PdPtCuGe (F-43m) by r2SCAN -> colour parameter L* 76, CIELAB a* 5, CIELAB b* (+ yellow, − blue) 17, chroma (C*_ab) 17
Ruddlesden–Popper Cl2Cs2I2Sn (I4/mmm), electron carriers by r²SCAN + SOC -> thermoelectric power at 300 K and a carrier density of 1e+18 cm⁻³ -431 μV/K, thermoelectric power at 300 K and a carrier density of 1e+19 cm⁻³ -234 μV/K, thermoelectric power at 300 K and a carrier density of 1e+20 cm⁻³ -65 μV/K, thermoelectric power at 300 K and a carrier density of 1e+21 cm⁻³ -30 μV/K
Ag4PdY (R3m) by r²SCAN-L -> volume per atom 19.2 Å³/atom
BaSrCu2O4 (Amm2) by r²SCAN shifted to the HSE06 gap -> real part of the refractive index for E ∥ a at 589 nm 3.02, real part of the refractive index for E ∥ b at 589 nm 1.86, refractive index along the c axis at 589 nm 2.07